First-principles data

Compound  Symmetry  Functional  Result
Mo1 Nb1 Ru2  #123  MS2  cell volume 60.42 Å³; number of formula units Z 1
Mo2 Ta3 W1  #123  PBEsol  volume of the conventional unit cell 98.20 Å³; number of atoms in the cell 6; volume per atom 16.37 Å³
Ga1 O1 Sc3  #221  r²SCAN+rVV10  volume of the conventional unit cell (Z = 1) 80.88 Å³
Cu1 Zn7  #69  r2SCAN  unit cell volume 439.9 Å³; number of atoms in the cell 32